tetragonal Ag₂Cu₂Sn (I4mm, tetragonal) was studied in HISS, where its cell volume equals 168.1 Å³, its number of atoms in the cell equals 10 and its volume per atom equals 16.81 Å³.